Computed values

| compound | space group | functional | maximum local moment m_max [μ_B] | volume magnetization μ_0M [T] | lowest energy among non-FM spin configurations, referenced to FM [meV per magnetic atom] |
|---|---|---|---|---|---|
| tetragonal Ba(O2)4 | I41/a | r2SCAN meta-GGA | 0.56 | 0.40 | 1.3 |
| monoclinic Ti2Si2O7 | C2/m | r2SCAN meta-GGA | 0.69 | 0.00 | -2 |